r2SCAN+U gives Cu3GeBr2F6 (C2/m) a Br local moment of 0.06 Bohr magnetons.
DFT-r2SCAN gives Nb4Ge3 (P63/mcm) a calculated density of 8.41 g/cc, an E_compound − E_competing phases of 49 meV per atom, a cohesive energy per atom of 5.80 eV/atom and a DOS at EF of 0.45 per eV per atom.
DFT-HSE06 gives the (001) surface of SrRuO3 (C2/m) (ending in Sr over O, from the bulk band edges) a surface electron affinity of 4.11 eV.
DFT-r2SCAN gives a Ga-on-Zr substitution neighboring an Y-on-Zr substitution in monoclinic ZrO2 (P21/c) (remark: the host may rearrange around Ga_Zr–Y_Zr(0)) a charge-state transition level (0/2-) referenced to the VBM of 0.64 eV.
r2SCAN with HSE06 band edges gives largely disordered Hf3Be on a HfO2 substrate, interfacial oxygen 7 nm⁻² (remark: a learned potential made the glass; doubtful) a p-type Schottky barrier height of 4.578 eV.
r2SCAN shifted to the HSE06 gap predicts that TlBi3O4Br2 (Amm2) has a refractive index along the a axis at 589 nm of 2.51, a b-axis refractive index at 589 nm of 2.51 and a nc(589 nm) of 2.36.
r2SCAN+U shifted to the HSE06 gap gives FeSb3(PO4)6 (R3) a n∞ of 1.67, a high-frequency relative permittivity of 2.77, an index of refraction at 589 nm of 1.69, a Δn (long-wavelength limit) of 0.001, a birefringence (λ = 589 nm) of 0.001 and an Abbe number of 44.
DFT (LDA) predicts that TaWMo2Si8 (Pmmm) (remark: doubtful: it includes the strain energy of another functional's geometry) has a formation energy of -0.52 eV/atom.